Simulation summary

r2SCAN meta-GGA predicts that La2Ir2Ga3 (space group C2/m) has a La 5d partial density of states at the Fermi level per eV per La atom of 0.66, a La 4f partial density of states at the Fermi level per eV per La atom of 0.090, an Ir 5d partial density of states at the Fermi level per eV per Ir atom of 0.38, a Ga 4s partial density of states at the Fermi level per eV per Ga atom of 0.044 and a Ga 4p partial density of states at the Fermi level per eV per Ga atom of 0.37.
r2SCAN meta-GGA gives AgBiCr2O8 (space group I-4) (remark: has imaginary modes) a softest phonon mode frequency (negative if unstable) of -23 cm⁻¹, a highest phonon frequency ω_max of 944 cm⁻¹ and a highest longitudinal-optic mode frequency at the Brillouin zone centre of 935 cm⁻¹.
r2SCAN meta-GGA predicts that La₂RhZn₃Ge₄ (space group #115) has an unscreened Drude plasma frequency ħω_p of 3.84 eV, a lowest principal unscreened plasma frequency of 3.15 eV, a lowest plasmon energy of 14.51 eV, a quasi-static Q_LSPR (−ε1/ε2) at 633 nm of 0.24, a total solar absorptance of an opaque surface of 39 % and a luminous transmittance of a 10 nm thick film of 22 %.
r2SCAN meta-GGA predicts that Zn(HSO₄)₂ (space group #14) has a Frohlich constant for electrons of 2.88, a polaronic binding energy of a conduction electron of 172 meV, a polaron effective mass m*p (electron) of 1.0 m_0, a Fröhlich α (holes) of 6.54 and a mean longitudinal optical phonon energy of 58 meV.
r2SCAN meta-GGA predicts that RbSm₂CuS₄ (space group #63) has an RMS atomic displacement (Cu, a axis, 298 K) of 0.124 Å, a r.m.s. amplitude of vibration of copper parallel to the b axis at 298 K of 0.116 Å, an rms vibrational amplitude of copper in the c direction at 298 K of 0.103 Å, an RMS atomic displacement (S, a axis, 298 K) of 0.086 Å, a r.m.s. amplitude of vibration of sulfur parallel to the b axis at 298 K of 0.095 Å and an rms vibrational amplitude of sulfur in the c direction at 298 K of 0.098 Å.
r2SCAN meta-GGA gives BiTaO₄ (space group #2) (calculated at 300 K) a phonon frequency at which cumulative κ_lat reaches 50% of the total of 48 cm⁻¹ and a phonon frequency at which cumulative κ_lat reaches 90% of the total of 311 cm⁻¹.
r2SCAN meta-GGA predicts that Ca₃Mg₂Ag₇ (space group #166) has a R(450 nm) of 76 %, a R(550 nm) of 83 %, a R(633 nm) of 86 % and a R(650 nm) of 86 %.
r2SCAN meta-GGA gives BaGaH₅ (space group #4) an average self-force constant of Ba of 71 N/m, an average self-force constant of Ga of 277 N/m and an average self-force constant of H of 74 N/m.
r²SCAN+rVV10 gives RbGd₂AgS₄ (space group #63) a cell volume per atom of 24.8 Å3/atom.
r2SCAN meta-GGA gives Hf₂NbMn₃ (space group #38) a formation enthalpy of -0.10 eV/atom.
SCAN predicts that SrSiS₃ (space group #221) (remark: doubtful: it includes the strain energy of another functional's geometry) has a formation enthalpy of -1.07 eV/atom.
r2SCAN meta-GGA predicts that Dy2Zn(SO4)2(TeO3)2 (space group P-1) has a highest phonon frequency ω_max of 1229 cm⁻¹, a highest longitudinal-optic mode frequency at the Brillouin zone centre of 1229 cm⁻¹, a centroid of the phonon DOS of 423 cm⁻¹, a θD (from mean phonon frequency) of 811 K, a maximum phonon gap of 202 cm⁻¹ and a zero-point vibrational energy of 78.7 meV per atom.